DFT results

We ran HSE03 on hexagonal C₂SiZr₃ in #194 and found that its cell volume V (12 atoms) is 180.4 Å³ and its volume per atom is 15.03 Å³.
We ran r2SCAN+rVV10 on BaAu2SiSe4 in I222 and found that its cell volume V is 431.4 Å³, its number of atoms in the cell is 16 and its volume per atom is 26.96 Å³.
We ran DFT (r2SCAN) on triclinic AsLaMnO₅ in #2 and found that its cell volume V is 240.8 Å³, its number of atoms in the cell is 16 and its volume per atom is 15.05 Å³.
When trigonal CI₂Y₂ in #164 is calculated with BEEF-vdW, the cell volume V (Z = 1) is 142.8 Å³.
We ran DFT (r2SCAN) on orthorhombic iridium gallium boride Ir₂GaB in #63 and found that its cell volume V is 199.0 Å³ and its number of formula units Z is 4.
We ran PET-OMAD-S (machine-learned potential) on monoclinic GeHgLi₂S₃Se in #8 and found that its cell volume V is 345.5 Å³ and its number of atoms in the cell is 16.
When trigonal scandium gallium aluminum nitride ScGaAlN₃ in #156 is calculated with PW91, the cell volume V (Z = 1) is 59.52 Å³.
We ran r2SCAN+rVV10 on K2BeSnS4 in I-4 and found that its cell volume V is 389.9 Å³, its number of atoms in the cell is 16 and its volume per atom is 24.37 Å³.
When cubic cesium sodium scandium hydride Cs₂NaScH₆ in #225 is calculated with DFT (r2SCAN), the cell volume V (40 atoms) is 729.4 Å³.
When BaHfRhP2 in F222 is calculated with HSE12, the cell volume V is 438.2 Å³ and the number of formula units Z is 4.
When zinc-blende mercury sulfide is calculated with DFT (PBEsol), the cell volume V is 203.7 Å³ and the number of atoms in the cell is 8.
We ran r2SCAN+rVV10 on monoclinic nickel bismuth bromide NiBi₆Br in #8 and found that its cell volume V (32 atoms) is 1009 Å³.
We ran PET-MAD-S 1.6 (machine-learned potential) on NaAuBr3 in C2/m and found that its cell volume V (20 atoms) is 595.4 Å³.
When tetragonal Ge₄La₁₀N₃ in #139 is calculated with DFT (r2SCAN), the cell volume V is 892.8 Å³, the number of formula units Z is 2 and the volume per atom is 26.26 Å³.
When tetragonal intermetallic Zr₂AuAg in #99 is calculated with DFT (r2SCAN), the cell volume V is 79.75 Å³ and the number of formula units Z is 1.
When monoclinic potassium barium lutetium oxide KBaLu₃O₆ in #5 is calculated with DFT (r2SCAN), the cell volume V (Z = 2) is 364.3 Å³ and the volume per atom is 16.56 Å³.
We ran DFT (r2SCAN) on trigonal sodium lanthanum aluminum silicide NaLaAl₄Si₄ in #164 and found that its cell volume V (10 atoms) is 216.5 Å³.
We ran DFT (r2SCAN) on chalcopyrite GeSb₂Zn and found that its cell volume V (16 atoms) is 455.4 Å³.
When Pb(SCN)Cl in P-1 is calculated with DFT (r2SCAN), the cell volume V (Z = 2) is 229.7 Å³ and the volume per atom is 22.97 Å³.
We ran DFT (PBEsol) on tetragonal hafnium titanium vanadium nitride Hf₂Ti₂VN₅ in #139 and found that its cell volume V (20 atoms) is 202.2 Å³.
We ran PET-MAD-S 1.6 (machine-learned potential) on monoclinic platinum palladium phosphide PtPd₃P in #12 and found that its cell volume V (Z = 4) is 303.7 Å³.
When RbGeI3 in P212121 is calculated with r2SCAN+rVV10, the cell volume V (Z = 4) is 763.6 Å³.
When orthorhombic lithium copper oxide Li₂Cu₂O₃ in #63 is calculated with DFT (r2SCAN), the cell volume V is 273.0 Å³, the number of formula units Z is 4 and the volume per atom is 9.750 Å³.
When scheelite-type lead tungstate in #88 is calculated with hybrid DFT (HSE06), the cell volume V (Z = 4) is 366.5 Å³.
When hexagonal actinium nitride in #186 is calculated with DFT (r2SCAN), the cell volume V (Z = 2) is 99.80 Å³.
We ran DFT (PBE) on orthorhombic CCsNS in #62 and found that its cell volume V (Z = 4) is 461.5 Å³.
We ran PET-OMAD-S (machine-learned potential) on orthorhombic zirconium niobium nitride ZrNb₇N₈ in #65 and found that its cell volume V is 340.5 Å³ and its number of atoms in the cell is 32.
We ran DFT (PBE) on orthorhombic CIn₂Pt₁₀Se in #47 and found that its cell volume V (14 atoms) is 226.2 Å³.
When Co2GaAl in P4/mmm is calculated with DFT (PBE), the cell volume V (4 atoms) is 47.27 Å³.
We ran DFT (r2SCAN) on hexagonal strontium aluminum germanide SrAlGe in #187 and found that its cell volume V (Z = 1) is 76.35 Å³ and its volume per atom is 25.45 Å³.
We ran DFT (r2SCAN) on A15 V3Pt in Pm-3n and found that its cell volume V (Z = 2) is 109.4 Å³.
We ran rev-vdW-DF2 on triclinic tin gold fluoride SnAu₂F₈ in #2 and found that its cell volume V (Z = 1) is 164.4 Å³ and its volume per atom is 14.95 Å³.